{"compound": "NiSrLi2H8", "space_group": "P-3m1", "method": "r²SCAN", "mean Bader charge (Li) [e]": 0.89, "mean Bader charge (Sr) [e]": 1.56, "mean Bader charge (Ni) [e]": 0.23, "mean Bader charge (H) [e]": -0.45}
{"compound": "K8(H6TeO6)(P8O24)·2H2O", "space_group": "P-1", "method": "r²SCAN", "energy above hull [meV/atom]": 26, "cohesive energy [eV/atom]": 4.54, "density [g/cm³]": 2.55, "formation energy with spin-orbit coupling [eV/atom]": -1.990}
{"compound": "AlPd4MgLi2", "space_group": "R-3m", "method": "r²SCAN", "resistivity times mean free path along worst axis [×10⁻¹⁶ Ω m²]": 13.4}
{"compound": "monoclinic As2Te3 (001) on a hexagonal MoTe2 (0001) substrate, lattice match 2", "method": "r2SCAN+rVV10", "work of separation [J/m²]": 0.296, "shortest distance across [Å]": 3.46, "interface dipole [eV]": 0.139}